DFT results

PET-OMAD run on Ca₃Mg (space group Pm3̄m, #221) finished: rise of pressure for each kelvin at fixed volume and 300 K by a learned potential = 1.53 MPa/K
PET-OMat run on PrOsC₂ (space group Amm2, #38) finished: rise of pressure for each kelvin at fixed volume and 300 K by a learned potential = 0.14 MPa/K
PET-OMAD run on ZrNbSi (space group I4/mmm, #139) finished: rise of pressure for each kelvin at fixed volume and 300 K by a learned potential = 3.17 MPa/K
PET-OMAD run on Hf₂O (space group P3̄m1, #164) finished: rise of pressure for each kelvin at fixed volume and 300 K by a learned potential = 4.84 MPa/K